MACE-MPA-0 (machine-learned potential) run on SnPbSSe (Cm) finished: unit-cell volume = 445.9 Å³, number of formula units Z = 4
r²SCAN+U run on MnTaO4 (P2/c) finished: unit-cell volume = 131.2 Å³, number of formula units Z = 2
r²SCAN+rVV10 run on Cs2Ag3BH4 (R3m) finished: unit-cell volume (hexagonal axes) = 691.8 Å³, number of atoms in the cell = 30, volume per atom = 23.06 Å³
PET-OMATPES (a learned potential that was trained on r²SCAN), at its own relaxed structure and not DFT's run on T1-Mo5Si3 finished: unit-cell volume = 455.7 Å³, number of formula units Z = 4
r²SCAN+D3 run on C54 TiSi2 finished: unit-cell volume (24 atoms) = 328.3 Å³, volume per atom = 13.68 Å³
DFT-HSE06 run on FeNiZn2 (P4/mmm) finished: unit-cell volume = 50.98 Å³, number of formula units Z = 1
PET-OMat-S+D3(BJ) (machine-learned potential) run on YI3 (P-31m) finished: unit-cell volume (8 atoms) = 332.3 Å³
HSEsol run on Cs4CuInGe2S8 (C2) finished: unit-cell volume = 971.8 Å³, number of formula units Z = 2
DFT-r2SCAN run on MnBAsO (Pmc21) finished: unit-cell volume = 118.2 Å³, number of formula units Z = 2
MACE-MPA-0 (machine-learned potential) run on Li2MnTa3O8 (R3m) finished: unit-cell volume (hexagonal axes) = 503.3 Å³, number of atoms in the cell = 42
rVV10 run on tetragonal Heusler Rh2FeSn finished: unit-cell volume (8 atoms) = 124.6 Å³, volume per atom = 15.57 Å³
CHGNet 0.3.0 (machine-learned potential) run on spinel CoRh2O4 finished: unit-cell volume (Z = 8) = 640.8 Å³, volume per atom = 11.44 Å³